Computed values

formula & symmetry & theory & remark & result \\
\hline
CHf$_2$S & R3m & SevenNet-l3i5 (machine-learned potential) & - & volume of the unit cell (hexagonal axes) 181.3 Å³; number of formula units Z 3; volume per atom 15.11 Å³ \\
Ni$_3$PtSi$_4$ & Pmc2$_1$ & GFN1-xTB (tight binding) & doubtful: it relaxed to a cell whose proportions differ from the given one's by over 8% & unit-cell volume (Z = 2) 232.8 Å³ \\
SiTaV$_2$ & P4$_2$/mmc & r2SCAN meta-GGA & - & volume of the unit cell 114.0 Å³; number of formula units Z 2; volume per atom 14.25 Å³ \\
Ag$_3$AuSe$_2$ & R32 & r2SCAN meta-GGA & - & volume of the conventional unit cell (hexagonal axes, 18 atoms) 462.6 Å³; volume per atom 25.70 Å³ \\